Simulation summary

r2SCAN meta-GGA predicts that trigonal AgYBaF6 in P-31c has a mean atoms-in-molecules (AIM) charge on Ag of 0.77 e, a mean atoms-in-molecules (AIM) charge on Ba of 1.76 e, a mean atoms-in-molecules (AIM) charge on Y of 2.38 e and a mean atoms-in-molecules (AIM) charge on F of -0.82 e.
r2SCAN meta-GGA gives triclinic MnCu6Y4S10 in P-1 a mean atoms-in-molecules (AIM) charge on Y of 2.02 e, a mean atoms-in-molecules (AIM) charge on Cu of 0.46 e, a mean atoms-in-molecules (AIM) charge on Mn of 1.27 e and a mean atoms-in-molecules (AIM) charge on S of -1.21 e.
r2SCAN+rVV10 predicts that trigonal NbNaKCl6 in P-31c has a mean atoms-in-molecules (AIM) charge on K of 0.87 e, a mean atoms-in-molecules (AIM) charge on Na of 0.88 e, a mean atoms-in-molecules (AIM) charge on Nb of 2.22 e and a mean atoms-in-molecules (AIM) charge on Cl of -0.66 e.
r2SCAN meta-GGA predicts that CaPd4ZnAl2 in R-3m has a mean atoms-in-molecules (AIM) charge on Ca of 1.42 e, a mean atoms-in-molecules (AIM) charge on Pd of -1.29 e, a mean atoms-in-molecules (AIM) charge on Zn of 0.48 e and a mean atoms-in-molecules (AIM) charge on Al of 1.64 e.
r2SCAN meta-GGA gives cubic CrMo2V in F-43m a mean atoms-in-molecules (AIM) charge on V of 0.69 e, a mean atoms-in-molecules (AIM) charge on Mo of -0.39 e and a mean atoms-in-molecules (AIM) charge on Cr of 0.08 e.
r2SCAN meta-GGA predicts that monoclinic CoGe13Si17P in Pm has a mean atoms-in-molecules (AIM) charge on Co of -0.31 e, a mean atoms-in-molecules (AIM) charge on Ge of -0.19 e, a mean atoms-in-molecules (AIM) charge on Si of 0.21 e and a mean atoms-in-molecules (AIM) charge on P of -0.82 e.
r2SCAN meta-GGA predicts that low-temperature argyrodite GaAg9Se6 has a mean atoms-in-molecules (AIM) charge on Ag of 0.30 e, a mean atoms-in-molecules (AIM) charge on Ga of 1.09 e and a mean atoms-in-molecules (AIM) charge on Se of -0.63 e.
r2SCAN+rVV10 gives C10H10N2NaO4ReS2 in P-1 a mean atoms-in-molecules (AIM) charge on Na of 0.90 e, a mean atoms-in-molecules (AIM) charge on Re of 1.95 e, a mean atoms-in-molecules (AIM) charge on C of 0.32 e, a mean atoms-in-molecules (AIM) charge on O of -1.16 e, a mean atoms-in-molecules (AIM) charge on N of -1.27 e and a mean atoms-in-molecules (AIM) charge on H of 0.18 e.
r2SCAN+rVV10 gives Ba2CaAl2As4 in C2/m a mean atoms-in-molecules (AIM) charge on Ba of 1.33 e, a mean atoms-in-molecules (AIM) charge on Ca of 1.42 e, a mean atoms-in-molecules (AIM) charge on Al of 1.97 e and a mean atoms-in-molecules (AIM) charge on As of -2.01 e.
r2SCAN+rVV10 gives rhombohedral Ca3Te2 in R-3m a mean atoms-in-molecules (AIM) charge on Ca of 1.03 e and a mean atoms-in-molecules (AIM) charge on Te of -1.55 e.
r2SCAN meta-GGA predicts that CsNbN2 in Fd-3m has a mean atoms-in-molecules (AIM) charge on Cs of 0.81 e, a mean atoms-in-molecules (AIM) charge on Nb of 2.35 e and a mean atoms-in-molecules (AIM) charge on N of -1.58 e.
r2SCAN meta-GGA predicts that orthorhombic Cr2MoSi in Ama2 has a mean atoms-in-molecules (AIM) charge on Mo of -0.01 e, a mean atoms-in-molecules (AIM) charge on Cr of 0.41 e and a mean atoms-in-molecules (AIM) charge on Si of -0.80 e.
r2SCAN meta-GGA predicts that monoclinic ZrHf2ScAs4 in P2/m has a mean atoms-in-molecules (AIM) charge on Sc of 1.62 e, a mean atoms-in-molecules (AIM) charge on Hf of 1.76 e, a mean atoms-in-molecules (AIM) charge on Zr of 1.68 e and a mean atoms-in-molecules (AIM) charge on As of -1.70 e.
r2SCAN meta-GGA predicts that orthorhombic InZn3 in Cmcm has a mean atoms-in-molecules (AIM) charge on Zn of -0.07 e and a mean atoms-in-molecules (AIM) charge on In of 0.22 e.
r2SCAN+U gives triclinic Sn2Ti3Ni3Li4O16 in P1 a mean atoms-in-molecules (AIM) charge on Li of 0.89 e, a mean atoms-in-molecules (AIM) charge on Ni of 1.41 e, a mean atoms-in-molecules (AIM) charge on Ti of 2.38 e, a mean atoms-in-molecules (AIM) charge on Sn of 2.57 e and a mean atoms-in-molecules (AIM) charge on O of -1.25 e.
r2SCAN meta-GGA gives monoclinic Co2La4Ca3 in C2/m a mean atoms-in-molecules (AIM) charge on Ca of 0.62 e, a mean atoms-in-molecules (AIM) charge on La of 0.41 e and a mean atoms-in-molecules (AIM) charge on Co of -1.75 e.
r2SCAN+U predicts that monoclinic CoZnF5 in P2_1/c has a mean atoms-in-molecules (AIM) charge on Zn of 1.55 e, a mean atoms-in-molecules (AIM) charge on Co of 2.02 e and a mean atoms-in-molecules (AIM) charge on F of -0.71 e.
r2SCAN meta-GGA predicts that monoclinic Co2YLaGe2C in Cm has a mean atoms-in-molecules (AIM) charge on La of 1.50 e, a mean atoms-in-molecules (AIM) charge on Y of 1.74 e, a mean atoms-in-molecules (AIM) charge on Co of -0.11 e, a mean atoms-in-molecules (AIM) charge on Ge of -0.84 e and a mean atoms-in-molecules (AIM) charge on C of -1.33 e.
r2SCAN+rVV10 gives C6H4F2 in P21/c a mean atoms-in-molecules (AIM) charge on C of 0.16 e, a mean atoms-in-molecules (AIM) charge on H of 0.10 e and a mean atoms-in-molecules (AIM) charge on F of -0.69 e.
r2SCAN+U gives trigonal Mn4B2S6O25 in P-3 a mean atoms-in-molecules (AIM) charge on Mn of 1.65 e, a mean atoms-in-molecules (AIM) charge on B of 2.47 e, a mean atoms-in-molecules (AIM) charge on S of 4.12 e and a mean atoms-in-molecules (AIM) charge on O of -1.45 e.
r2SCAN meta-GGA gives orthorhombic Ni2TiZr2 in Immm a mean atoms-in-molecules (AIM) charge on Zr of 1.25 e, a mean atoms-in-molecules (AIM) charge on Ti of 0.78 e and a mean atoms-in-molecules (AIM) charge on Ni of -1.64 e.
r2SCAN meta-GGA gives La6AgIn2 in P-62m a mean atoms-in-molecules (AIM) charge on La of 0.79 e, a mean atoms-in-molecules (AIM) charge on Ag of -1.63 e and a mean atoms-in-molecules (AIM) charge on In of -1.55 e.
r2SCAN meta-GGA predicts that NbSb in Cmcm has a mean atoms-in-molecules (AIM) charge on Nb of 0.76 e and a mean atoms-in-molecules (AIM) charge on Sb of -0.76 e.
r2SCAN meta-GGA predicts that tetragonal PdNb2Ta in P4mm has a mean atoms-in-molecules (AIM) charge on Ta of 0.54 e, a mean atoms-in-molecules (AIM) charge on Nb of 0.33 e and a mean atoms-in-molecules (AIM) charge on Pd of -1.20 e.
r2SCAN meta-GGA predicts that tetragonal Ru2CaSb2 in I4/mmm has a mean atoms-in-molecules (AIM) charge on Ca of 1.46 e, a mean atoms-in-molecules (AIM) charge on Ru of -0.59 e and a mean atoms-in-molecules (AIM) charge on Sb of -0.14 e.
r2SCAN+rVV10 gives monoclinic C2H14N2Nd2O16S4 in P2_1/c a mean atoms-in-molecules (AIM) charge on N of -1.15 e, a mean atoms-in-molecules (AIM) charge on H of 0.43 e, a mean atoms-in-molecules (AIM) charge on Nd of 2.36 e, a mean atoms-in-molecules (AIM) charge on C of 0.31 e, a mean atoms-in-molecules (AIM) charge on S of 3.36 e and a mean atoms-in-molecules (AIM) charge on O of -1.40 e.
r2SCAN+rVV10 gives monoclinic PbRb2GeBr6 in P2_1/c a mean atoms-in-molecules (AIM) charge on Rb of 0.86 e, a mean atoms-in-molecules (AIM) charge on Pb of 1.18 e, a mean atoms-in-molecules (AIM) charge on Ge of 1.03 e and a mean atoms-in-molecules (AIM) charge on Br of -0.65 e.
r2SCAN meta-GGA gives hexagonal Nb3Sb2S6 in P6_3/mcm a mean atoms-in-molecules (AIM) charge on Nb of 1.59 e, a mean atoms-in-molecules (AIM) charge on Sb of 0.50 e and a mean atoms-in-molecules (AIM) charge on S of -0.96 e.
r2SCAN meta-GGA predicts that tetragonal Ga2Mg6Ca in P4/mmm has a mean atoms-in-molecules (AIM) charge on Ca of 1.40 e, a mean atoms-in-molecules (AIM) charge on Mg of 0.55 e and a mean atoms-in-molecules (AIM) charge on Ga of -2.36 e.
r2SCAN+rVV10 gives monoclinic Ba3S4Br2 in C2/c a mean atoms-in-molecules (AIM) charge on Ba of 1.51 e, a mean atoms-in-molecules (AIM) charge on S of -0.74 e and a mean atoms-in-molecules (AIM) charge on Br of -0.79 e.
r2SCAN meta-GGA gives orthorhombic Ga2ZnBa2 in Immm a mean atoms-in-molecules (AIM) charge on Ba of 1.12 e, a mean atoms-in-molecules (AIM) charge on Zn of -0.41 e and a mean atoms-in-molecules (AIM) charge on Ga of -0.91 e.
r2SCAN+U predicts that tetragonal MnLi2OF3 in P4_1 has a mean atoms-in-molecules (AIM) charge on Li of 0.91 e, a mean atoms-in-molecules (AIM) charge on Mn of 1.89 e, a mean atoms-in-molecules (AIM) charge on O of -1.20 e and a mean atoms-in-molecules (AIM) charge on F of -0.84 e.